Computed values

crystal & symmetry & functional & result \\
\hline
titanium gallium carbide Ti$_3$GaC & Pmmn & DFT (r2SCAN) & average partial charge on titanium by Bader partitioning 1.17 e; average partial charge on gallium by Bader partitioning -1.45 e; average partial charge on carbon by Bader partitioning -2.05 e \\
C11H11ClO3 & P21 & r²SCAN+rVV10 & average partial charge on carbon by Bader partitioning 0.27 e; average partial charge on hydrogen by Bader partitioning 0.08 e; average partial charge on oxygen by Bader partitioning -1.18 e; average partial charge on chlorine by Bader partitioning -0.20 e \\
chalcopyrite MgSiP2 & I-42d & DFT (r2SCAN) & V$_{zz}$(Mg) 1.34 ×10²¹ V/m²; quadrupole asymmetry parameter for magnesium 0.00; Mg NQCC (absolute value) 6.43 MHz; highest Mg NQR frequency 1.93 MHz; V$_{zz}$(Si) 0.24 ×10²¹ V/m²; quadrupole asymmetry parameter for silicon 0.00 \\
yttrium titanium germanide YTiGe$_4$ & Amm2 & DFT (r2SCAN) & reflectivity (450 nm) 53 %; reflectivity (550 nm) 53 %; reflectivity (633 nm) 52 %; reflectivity (650 nm) 52 % \\